We ran r2SCAN on HfZrNiCu (space group Amm2) and found that its absorption cross section per particle volume (C_abs/V) for a small sphere immersed in water, 400 to 700 nm is 16 μm²/μm³ and its absorption cross section per particle volume (C_abs/V) for a small sphere immersed in water, 700 to 1350 nm is 4.9 μm²/μm³.

When Y2H2SeS3 (space group Pm) (-1.5% uniaxial strain along [010]) is calculated with HSE06+D3(BJ), the minimum optical phonon frequency ω_min at the Γ point (imaginary modes negative) is 56.83 cm-1.

We ran r2SCAN on Sr2NiZn3 (space group Pmm2) and found that its free-carrier plasma frequency is 5.00 eV, its square root of the mean-square Fermi velocity is 6.45 ×10⁵ m/s, its electrical resistivity times electron MFP is 13.5 ×10⁻¹⁶ Ω m², its smallest intraband plasma frequency is 4.22 eV, its largest principal plasma frequency is 5.63 eV and its ρλ along the most favorable axis is 11.0 ×10⁻¹⁶ Ω m².

When HgCdF5 (space group C2/c) is calculated with r2SCAN, the cell volume per atom is 17 A^3/atom.

We ran PBEsol on Ce2Au2SiGe (space group P3m1) (1 + 1 superlattice) and found that its formation energy from the elements is -0.7 eV atom⁻¹.

When a hydrogen interstitial in Nb3SBr7 (space group P3m1) is calculated with r²SCAN+rVV10 with HSE06 band edges, the ZPL (e⁻ capture at q = +1) is 0.94 eV, the Franck–Condon relaxation energy on electron trapping by the +1 charge state is 0.40 eV, the luminescence peak if a centre of charge +1 captures an electron radiatively is 0.54 eV and the emission linewidth at 300 K for electron capture by the +1 charge state is 0.35 eV.

We ran PET-OMat-S+D3(BJ) (machine-learned potential) on KZnAuSe2 (space group Cmme) and found that its formation energy from the elements is -0.7 eV atom⁻¹.

When Co3U2O8 (space group Pnnm) is calculated with r²SCAN+U, the ΔE_hull is 19 meV/atom and the ρ_calc is 7.99 g/cm³.

We ran r2SCAN on a TiTa2(110) slab (space group I4/mmm) (11.6 Å film) and found that its work function Φ is 4.7 eV.

We ran HISS on Ta4Au (space group I4/m) (remark: without LO-TO splitting) and found that its highest optical phonon frequency at Γ is 192 cm-1.

When Cd6TeSe5 (space group P31m) is calculated with PBEsol, the bulk modulus K is 50 GPa.

We ran r2SCAN on monoclinic hafnium(IV) fluoride and found that its vibrational Helmholtz energy A_vib at 50 K is 55 meV/atom, its vibrational Helmholtz energy A_vib at 100 K is 53 meV/atom, its vibrational Helmholtz energy A_vib at 200 K is 43 meV/atom, its vibrational Helmholtz energy A_vib at 298 K is 24 meV/atom, its vibrational Helmholtz energy A_vib at 600 K is -71 meV/atom and its vibrational Helmholtz energy A_vib at 1000 K is -255 meV/atom.

We ran r2SCAN on Ni2SnSe3 (space group P-3m1) and found that its bulk modulus K is 61 GPa.

When Pb4CdS5 (space group I4) is calculated with PBEsol, the Debye temperature Θ_D from the average sound velocity is 216.9 K.

When Ta2NbRuPt2 (space group Pmma) is calculated with r2SCAN, the EFG V_zz (Ta) is 8.11 ×10²¹ V/m², the Ta quadrupolar coupling constant C_Q (absolute value) is 621 MHz, the Ta NQR frequency ν_NQR (highest line) is 132 MHz, the EFG V_zz (Nb) is 3.80 ×10²¹ V/m² and the asymmetry parameter of the electric field gradient at Nb is 0.05.

When Rb2CdGaSb2 (space group Ibam) is calculated with HSE06, the calculated SOC-corrected band gap is 0.00 eV.

We ran r2SCAN on YIrN2 (space group R-3m) and found that its magnetic moment is 0.0 μB per atom.

We ran optB88-vdW on La substituting for W in W (space group Im-3m) (1 in 32) (remark: doubtful: it includes the strain energy of another functional's geometry) and found that its substitution energy E_sub is 4.0 eV.

When MgBO2F (space group Pbca) is calculated with HSE06, the calculated E_gap is 8.8 eV.

When YSc2InC (space group P4/mmm) is calculated with r2SCAN, the total solar absorptance of an opaque surface is 53 %, the luminous transmittance of a 10 nm thick film is 21 %, the hyperbolic window width is 0.00 eV and the average imaginary part of the interband relative permittivity (800–2500 nm) is 16.

When Mg4SeTe3 (space group R3m) (-0.8% biaxial strain in the (0001) plane) is calculated with r2SCAN, the minimum optical phonon frequency ω_min at the Γ point (imaginary modes negative) is 31.96 cm-1, the ⟨ε_∞⟩ is 4.833, the orientationally averaged refractive index in the long-wavelength limit is 2.198 and the extraordinary minus ordinary refractive index is 0.002.

We ran HSE06 on Cs2ReO2Cl4 (space group I4/mmm) and found that its calculated min. direct gap is 2.54 eV.

When ZrV4Ru5 (space group P4/mmm) is calculated with MACE-MPA-0 (machine-learned potential), the elastic tensor component C44 is 65.37 GPa, the polycrystalline Poisson's ratio ν (Hill average) is 0.350, the longitudinal sound speed in the polycrystalline material is 5.728 km s⁻¹, the speed of sound (shear waves, polycrystal) is 2.753 km s⁻¹ and the Debye temperature Θ_D from the average sound velocity is 377.4 K.

We ran r²SCAN+rVV10 on Rb(NH3)2I (space group C2/c) and found that its electron effective mass parallel to the layers is 0.39 m_e, its conduction-band density-of-states effective mass is 0.39 m_e, its N_c at 300 K is 6.1e+18 per cm³, its splitting between the lowest and second-lowest conduction bands is 1.81 eV, its hole mass is 4.8 m_e and its in-plane hole effective mass m*_h,∥ is 10 m_e.